According to PET-MAD-S 1.6 (machine-learned potential), LaRu3Si2 [P6/mmm] has a unit-cell volume of 100.0 Å³, a number of atoms in the cell of 6 and a volume per atom of 16.67 Å³.
At the HSE06 hybrid DFT level, Ba3Sr2CaSi2Cl4 [C2] shows a volume of the conventional unit cell of 809.1 Å³ and a number of formula units Z of 2.
At the r2SCAN meta-GGA level, BaPt2Ge [Pnma] shows a unit cell volume of 366.9 Å³ and a number of atoms in the cell of 16.
According to r2SCAN meta-GGA, Mg14SiBi [Amm2] has a unit cell volume (Z = 2) of 718.1 Å³.
According to GGA-PBEsol, Ga4LaSr [I-4m2] has a unit-cell volume (Z = 2) of 283.6 Å³.
At the HSE06+D3 level, In2Te4S [C2/m] shows a volume of the unit cell of 458.7 Å³ and a number of atoms in the cell of 14.
At the PET-MAD-S 1.6 (machine-learned potential) level, SrPb3Se4 [Cmmm] shows a unit cell volume (16 atoms) of 478.5 Å³.
At the GGA-PBEsol level, Zn5Pt3 [Cmmm] shows a conventional cell volume of 223.1 Å³, a number of atoms in the cell of 16 and a volume per atom of 13.95 Å³.
According to GGA-PBEsol, VGeP [I4mm] has a volume of the conventional unit cell (6 atoms) of 78.90 Å³.
At the GGA-PBEsol level, VTi2B6 [R-3m] shows a cell volume (hexagonal axes, Z = 3) of 219.4 Å³.
At the DFT-LDA level, Zn3HgS3Se [R3m] shows a conventional cell volume (hexagonal axes, 24 atoms) of 507.1 Å³ and a volume per atom of 21.13 Å³.
According to r2SCAN meta-GGA, Sn2LiK4N3 [P2_12_12_1] has a volume of the conventional unit cell (Z = 8) of 2202 Å³.
At the r2SCAN meta-GGA level, Al8Re4La [I4/mmm] shows a unit-cell volume of 430.8 Å³ and a number of formula units Z of 2.
At the HSE06+D3(BJ) level, SnSTe [P3m1] shows a unit-cell volume (Z = 2) of 152.9 Å³.
According to r2SCAN+D3(BJ), 1T'-tungsten ditelluride [P2_1/m] has a conventional cell volume (Z = 4) of 313.0 Å³ and a volume per atom of 26.08 Å³.
According to rev-vdW-DF2, iridium ditelluride (IrTe2) [P-3m1] has a unit-cell volume (Z = 1) of 73.71 Å³.
According to r2SCAN meta-GGA, dicobalt silicide (Co2Si) [Pnma] has a volume of the unit cell of 125.3 Å³ and a number of atoms in the cell of 12.
At the HSE06+D3 level, CdPo [F-43m] shows a volume of the conventional unit cell of 290.8 Å³, a number of formula units Z of 4 and a volume per atom of 36.35 Å³.
According to PET-OMat-S (machine-learned potential), Ca2Ga2O5 [Ima2] has a unit cell volume of 451.8 Å³ and a number of formula units Z of 4.
According to r2SCAN+U, Mn2Si4O11 [P-1] has a cell volume V (34 atoms) of 392.0 Å³ and a volume per atom of 11.53 Å³.
At the HSE06 hybrid DFT level, Al4La4BaLi10SiO20 [I-42m] shows a cell volume V (Z = 2) of 912.0 Å³.
At the r2SCAN+rVV10 level, alpha-tin [Fd-3m] shows a unit cell volume of 279.3 Å³ and a number of atoms in the cell of 8.
At the HSEsol level, Sc3In2Al [P4/mmm] shows a unit cell volume (6 atoms) of 124.4 Å³.
At the r2SCAN+rVV10 level, TlHfSe2 [P-3m1] shows a unit cell volume of 101.5 Å³ and a number of formula units Z of 1.